DFT results

SrCuAl3 intermetallic [I4mm, #107]
functional: DFT-r2SCAN
elastic constant C11: 135 GPa
elastic constant C12: 15.2 GPa
elastic constant C13: 50.4 GPa
elastic constant C33: 105 GPa
elastic constant C44: 55.0 GPa
elastic constant C66: 43.3 GPa